{"compound": "CoGaSm", "space_group": "Pnma", "method": "GGA-PBE", "unit cell volume (12 atoms) [Å³]": 256.7}
{"compound": "N4NbRuTi2", "space_group": "P3m1", "method": "PET-MAD-S 1.6 (machine-learned potential)", "conventional cell volume [Å³]": 80.47, "number of formula units Z": 1, "volume per atom [Å³]": 10.06}
{"compound": "SrPb2SnTe4", "space_group": "P4/mmm", "method": "HSE", "unit cell volume (Z = 1) [Å³]": 278.6}
{"compound": "CsPdO6Br", "space_group": "P312", "method": "r²SCAN", "cell volume V (Z = 1) [Å³]": 148.6}
{"compound": "Cu18Ga", "space_group": "R-3", "method": "r²SCAN", "unit-cell volume (hexagonal axes) [Å³]": 660.6, "number of atoms in the cell": 57}
{"compound": "Ba4N4Ti", "space_group": "P-1", "method": "r²SCAN", "cell volume (18 atoms) [Å³]": 381.8}
{"compound": "rhombohedral BiFeO3", "method": "GGA-PBE", "unit cell volume (hexagonal axes) [Å³]": 383.9, "number of atoms in the cell": 30}
{"compound": "Cr2HfN4V", "space_group": "R3m", "method": "r²SCAN", "unit-cell volume (hexagonal axes, 24 atoms) [Å³]": 234.7, "volume per atom [Å³]": 9.777}
{"compound": "B1 MgS", "method": "AM05", "volume of the conventional unit cell [Å³]": 142.7, "number of formula units Z": 4}
{"compound": "BeLiP", "space_group": "P63/mmc", "method": "GGA-PBEsol", "cell volume (6 atoms) [Å³]": 67.93, "volume per atom [Å³]": 11.32}
{"compound": "Al2AsGaN2", "space_group": "I-4m2", "method": "PET-MAD-S 1.6 (machine-learned potential)", "volume of the conventional unit cell [Å³]": 168.6, "number of atoms in the cell": 12}
{"compound": "CTa2", "space_group": "P-31m", "method": "HSE", "volume of the conventional unit cell (Z = 3) [Å³]": 123.4}